r²SCAN predicts that tetragonal BiLa2Sb in P4/mmm, #123 has a wavenumber of the lowest-lying optical phonon at the Brillouin zone centre (negative if imaginary) of 54.12 cm⁻¹.

PBEsol gives hexagonal cadmium nitride (Cd3N2) in P6_3/mmc, #194 a wavenumber of the lowest-lying optical phonon at the Brillouin zone centre (negative if imaginary) of 40.06 cm⁻¹.

LDA predicts that cubic silver thiophosphate (Ag3PS4) in P-43m, #215 has a wavenumber of the lowest-lying optical phonon at the Brillouin zone centre (negative if imaginary) of 20.83 cm⁻¹.

PET-OMAD-S (machine-learned potential) predicts that tetragonal HgPt4Cd3 in I4/mmm, #139 (in the Cd3Pt4Zn lattice) has a wavenumber of the lowest-lying optical phonon at the Brillouin zone centre (negative if imaginary) of 80.36 cm⁻¹.

PBEsol predicts that Ti5Al2 in C2/m (at 3 GPa) has a wavenumber of the lowest-lying optical phonon at the Brillouin zone centre (negative if imaginary) of 161.7 cm⁻¹.

r2SCAN+D3(BJ) gives monoclinic Sc2LaH3At6 in Cm, #8 (in the LaSc2F3At6 lattice) a wavenumber of the lowest-lying optical phonon at the Brillouin zone centre (negative if imaginary) of -98.31 cm⁻¹.

PBEsol predicts that wurtzite cadmium oxide (ε_[11-20] = -2%, uniaxial) has a wavenumber of the lowest-lying optical phonon at the Brillouin zone centre (negative if imaginary) of 50.70 cm⁻¹.

HSE06 gives orthorhombic calcium orthostannate (Ca2SnO4) in Pbam, #55 (+1.5% biaxial strain parallel to (001)) a wavenumber of the lowest-lying optical phonon at the Brillouin zone centre (negative if imaginary) of 103.7 cm⁻¹.

PBEsol predicts that orthorhombic PdNiVTi5 in Pmm2, #25 (+4.5% biaxial strain parallel to (100)) has a wavenumber of the lowest-lying optical phonon at the Brillouin zone centre (negative if imaginary) of 130.5 cm⁻¹.

HSE06 predicts that cubic AlPtIrMn in F-43m, #216 has a wavenumber of the lowest-lying optical phonon at the Brillouin zone centre (negative if imaginary) of 143.8 cm⁻¹.

HSE06 predicts that Sc2PN in P4/mmm has a wavenumber of the lowest-lying optical phonon at the Brillouin zone centre (negative if imaginary) of -205.7 cm⁻¹.

PBEsol gives orthorhombic MgAgSr2 in Amm2, #38 a wavenumber of the lowest-lying optical phonon at the Brillouin zone centre (negative if imaginary) of 69.60 cm⁻¹.

r²SCAN predicts that monoclinic TiLa2MgO6 in C2/m, #12 has a wavenumber of the lowest-lying optical phonon at the Brillouin zone centre (negative if imaginary) of 83.74 cm⁻¹, an average electronic part of the relative permittivity of 4.851 and an isotropically averaged refractive index n(λ → ∞) of 2.202.

HSE06 gives B19 PtMo (-0.8% biaxial strain parallel to (010)) a wavenumber of the lowest-lying optical phonon at the Brillouin zone centre (negative if imaginary) of 101.0 cm⁻¹.

r²SCAN predicts that rhombohedral PtCo3Ca2 in R-3m, #166 has a wavenumber of the lowest-lying optical phonon at the Brillouin zone centre (negative if imaginary) of 117.4 cm⁻¹.

HSE06 predicts that tetragonal Ca3SrS4 in P4/mmm, #123 (uniaxially strained by +1.5% along [110], zero transverse strain) has a wavenumber of the lowest-lying optical phonon at the Brillouin zone centre (negative if imaginary) of 74.38 cm⁻¹.

PBEsol predicts that monoclinic LuLaSi2O7 in C2, #5 (in the YLuSi2O7 lattice) has a wavenumber of the lowest-lying optical phonon at the Brillouin zone centre (negative if imaginary) of 49.84 cm⁻¹, an average electronic part of the relative permittivity of 3.448 and an isotropically averaged refractive index n(λ → ∞) of 1.857.

PBEsol gives trigonal Ti5HfC3 in P31m, #157 a wavenumber of the lowest-lying optical phonon at the Brillouin zone centre (negative if imaginary) of 171.2 cm⁻¹.

PET-OMat-S (machine-learned potential) predicts that tetragonal FeSr2O2F2 in I4/mmm, #139 (uniaxially strained by -3.6% along [110], zero transverse strain) has a wavenumber of the lowest-lying optical phonon at the Brillouin zone centre (negative if imaginary) of 114.7 cm⁻¹.

HSEsol gives Si7C in Amm2 a wavenumber of the lowest-lying optical phonon at the Brillouin zone centre (negative if imaginary) of 91.06 cm⁻¹.

MACE-MPA-0 (machine-learned potential) gives 3C-silicon carbide in F-43m, #216 (+1% (111) biaxial strain, out-of-plane dimension fixed) a wavenumber of the lowest-lying optical phonon at the Brillouin zone centre (negative if imaginary) of 725.8 cm⁻¹.

PET-OMAD-S (machine-learned potential) gives monoclinic Nb6W in C2/m, #12 a wavenumber of the lowest-lying optical phonon at the Brillouin zone centre (negative if imaginary) of 61.56 cm⁻¹.

HSE06 predicts that cubic copper(I) phosphide (Cu3P) in Pm-3m, #221 has a wavenumber of the lowest-lying optical phonon at the Brillouin zone centre (negative if imaginary) of -76.61 cm⁻¹.

r²SCAN predicts that orthorhombic CuAuLaCa in Amm2, #38 (in the CaLaPdCu lattice) has a wavenumber of the lowest-lying optical phonon at the Brillouin zone centre (negative if imaginary) of 78.74 cm⁻¹.

HSE06 predicts that MgLa2Zn in P4/mmm has a wavenumber of the lowest-lying optical phonon at the Brillouin zone centre (negative if imaginary) of 84.53 cm⁻¹.

PBEsol gives monoclinic ZnBaF5 in C2/c, #15 a wavenumber of the lowest-lying optical phonon at the Brillouin zone centre (negative if imaginary) of 20.64 cm⁻¹.

PBEsol predicts that tetragonal InPt5Ge in P4/mmm, #123 has a wavenumber of the lowest-lying optical phonon at the Brillouin zone centre (negative if imaginary) of 68.62 cm⁻¹, an ab-plane electron-phonon resistivity at 300 K of 17.51 micro-ohm cm, a phonon-induced electrical resistivity in the c direction at 300 K of 18.15 micro-ohm cm, an electron-phonon interaction constant lambda of 0.298 and an electron mean free path at 300 K of 9.713 nm.

r²SCAN gives monoclinic ZnHgSe2 in Cm, #8 (pressurized to 1 GPa) a wavenumber of the lowest-lying optical phonon at the Brillouin zone centre (negative if imaginary) of 17.18 cm⁻¹.

HSE06 gives orthorhombic Al3AuRu2 in Cmmm, #65 a wavenumber of the lowest-lying optical phonon at the Brillouin zone centre (negative if imaginary) of 108.9 cm⁻¹.

r²SCAN gives kesterite SnZnAg2Te4 a wavenumber of the lowest-lying optical phonon at the Brillouin zone centre (negative if imaginary) of 29.22 cm⁻¹.

PBEsol predicts that trigonal Zn3MgSe3Te in P3m1, #156 has a wavenumber of the lowest-lying optical phonon at the Brillouin zone centre (negative if imaginary) of 37.41 cm⁻¹.

r²SCAN gives orthorhombic cadmium metaborate (CdB2O4) in Cccm, #66 a wavenumber of the lowest-lying optical phonon at the Brillouin zone centre (negative if imaginary) of 47.62 cm⁻¹, an average electronic part of the relative permittivity of 3.255 and an isotropically averaged refractive index n(λ → ∞) of 1.804.